compound & symmetry & case & method & isochoric heat capacity at 298 K from r2SCAN harmonic lattice dynamics [J/(mol K)] & lab value \\
\hline
Hf10CuGa2Sb5 & Cm & element: Sb & r²SCAN+rVV10, harmonic, at constant volume & 432 & - \\
La2Ru & Pnma & - & r²SCAN, harmonic, at constant volume & 73.5 & - \\
Ca3Pt2 & R-3 & - & r²SCAN, harmonic, at constant volume & 120.0 & - \\
V3B4 & Immm & - & r²SCAN, harmonic, at constant volume & 109.2 & heat capacity = 119.01 J/(mol K) (298 K) \\
Ga2TeSe2 & I41md & - & r²SCAN, harmonic, at constant volume & 118.0 & - \\
hcp gold (Au) & P63/mmc & - & r²SCAN, harmonic, at constant volume & 24.6 & Au (fcc, Fm-3m): heat capacity = 25.6 J/(mol K) (293 K) \\
KLiZn3O4 & Cm & element: K & r²SCAN, harmonic, at constant volume & 182.7 & - \\
CuGa3As2Te2 & P-4m2 & - & r²SCAN, harmonic, at constant volume & 188.8 & - \\